| Compound | Symmetry | System | Theory | Remark | Result |
|---|---|---|---|---|---|
| Tl2TeBr6 | P4/mnc | holes | r²SCAN + SOC | - | highest power factor over relaxation time (300 K) 14 ×10¹⁰ W/(m K² s); highest power factor over relaxation time (600 K) 17 ×10¹⁰ W/(m K² s); highest power factor over relaxation time (900 K) 16 ×10¹⁰ W/(m K² s) |
| Co$_{5}$Pt$_{6}$Si | Cmmm | - | PET-OMat-S (machine-learned potential) | - | shear modulus (Hill average) 80.76 GPa; Young's modulus (Hill average) 212.0 GPa; Poisson's ratio (Hill average) 0.312; longitudinal speed of sound in a polycrystal 4.403 km/s; transverse speed of sound in a polycrystal 2.300 km/s; elastic Debye temperature 321.4 K |
| PbZrO3 | Pbam | interstitial O | r²SCAN with HSE06 band edges | From another starting structure this defect rearranged the whole cell, so a lower form exists, its energies are upper limits, and its levels may be wrong | transition level above valence band (+2/0) 0.66 eV; transition level below conduction band (+2/0) 3.20 eV; transition level above valence band (0/-2) 1.36 eV; transition level below conduction band (0/-2) 2.49 eV |
| InNaSe$_{2}$ | R$\bar{3}$m | - | DFT-r2SCAN | - | distance to the next valence band 0.00 eV |
| Dy$_{2}$Ba$_{3}$P$_{4}$S$_{16}$ | Pbcn | at the r2SCAN geometry | r²SCAN with independent particles and HSE06's gap, where absorption reaches 1 per μm | 4f levels left out | theoretical optical gap 3.58 eV |
| CrVO4-type TlPO$_{4}$ | - | cadmium-on-thallium substitution, 1/6 substitution | BLYP | doubtful: it includes the strain energy of another functional's geometry | substitution energy -0.7 eV |
| Zn$_{4}$PdNiLa$_{2}$ | Amm2 | - | DFT-r2SCAN | - | colour CIELAB (L*) 81; colour CIELAB (a*) -3; colour CIELAB (b*) 0.00; colour CIELAB (C*) 3 |
| ScZrCu3 | C2/m | - | DFT-r2SCAN | - | width of hyperbolic range 0.00 eV; mean interband ε2 from 800 to 2500 nm 44 |
| SrSi | Cmcm | - | DFT-r2SCAN | - | mean interband ε2 from 800 to 2500 nm 7.4 |
| YO glass (atomic ratio Y:O = 40:60) | - | cobalt-on-yttrium substitution | DFT-HSE06 | this method failed its lab check; a learned potential made the glass | standard deviation over sites of the transition level above valence band (+1/0) 0.23 eV; standard deviation over sites of the transition level above valence band (0/-1) 0.26 eV; standard deviation over sites of the transition level above valence band (-1/-2) 0.32 eV |
| AuYTe$_{2}$ | R$\bar{3}$m | - | DFT-PBEsol | doubtful | static dielectric constant 13 |
| TaTi$_{7}$N$_{8}$ | Fm$\bar{3}$m | - | DFT-r2SCAN | - | volume 10 Å³ per atom |
| Fe$_{2}$YGeSi | I4mm | ε$_{biax}$ = -0.75% in the (001) plane | DFT-r2SCAN | doubtful: it relaxed to a cell whose proportions differ from the given one's by over 8% | density of states within about 0.2 eV of the Fermi level 0.301 states/eV per atom; spin polarisation near the Fermi level 8.47 %; largest spin moment on one atom 2.701 μB; energy relative to the unstrained cell 1.379 meV/atom; mean in-plane stress, positive in tension -1.837 GPa |
| MnMgGe$_{2}$O$_{6}$ | C2/c | - | r²SCAN+U and HSE06 | - | highest polar longitudinal frequency 894 cm-1 |
| amorphous Ge20As17Si15S48 | - | - | r²SCAN+rVV10 | a learned potential made the glass | density 3.039 g/cm³; Young's modulus 22.680 GPa; mean coordination 2.827; mean bond length 2.287 Å; formation energy -0.318 eV/atom |
| CuPtSrSb$_{2}$ | P4/nmm | - | DFT-r2SCAN | - | absorption of a small sphere in water (400 to 700 nm) 17 μm²/μm³; absorption of a small sphere in water (700 to 1350 nm) 9.6 μm²/μm³ |
| Cs2NaCeCl6 | Fm-3m | - | r²SCAN+U | - | other spins edge below the valence band top 2.26 eV; other spins edge above the conduction band bottom 0.85 eV |
| Rh$_{2}$NbZr$_{3}$ | P4/mmm | - | DFT-r2SCAN | - | field gradient Vzz (Nb) 9.97 ×10²¹ V/m²; field gradient's asymmetry (Nb) 0.00; quadrupole coupling size (Nb) 77.1 MHz; highest NQR line (Nb) 12.9 MHz; field gradient Vzz (Rh) -5.91 ×10²¹ V/m²; field gradient's asymmetry (Rh) 0.00 |
| wurtzite Si$_{0.5}$Ge$_{0.5}$ | P6$_{3}$mc | at 2 GPa | Tersoff (force field) | - | lowest optical phonon at the zone centre (negative if imaginary) 126.2 cm⁻¹ |
| TiAl3 (112)/LaCrO3 (001) stack | - | - | r²SCAN+rVV10 | this method failed a lab check: work of separation | work of separation 1.94 J/m² |
| Ti$_{2}$GeO$_{6}$ | Ibam | - | DFT-r2SCAN | - | density 2.83 g/cm³; energy above competing phases 119 meV/atom; cohesive energy 6.07 eV/atom |
| RuRhBaO$_{6}$ | P312 | T/K = 300 | DFT-r2SCAN | - | lattice thermal conductivity within one 100 nm grain (a) 5.8 W/(m K); lattice thermal conductivity within one 100 nm grain (b) 5.8 W/(m K); lattice thermal conductivity within one 100 nm grain (c) 2.1 W/(m K) |
| Ba2OBr2 | Ibam | - | r²SCAN+rVV10 and r²SCAN | - | electron Frohlich coupling 3.30; electron polaron binding 96 meV; electron polaron mass 1.2 m_e; hole Frohlich coupling 8.22; mean longitudinal polar phonon 28 meV |
| La5Re2O12 | C2/m | - | DFT-r2SCAN | - | distance to the next valence band of its spin 0.03 eV |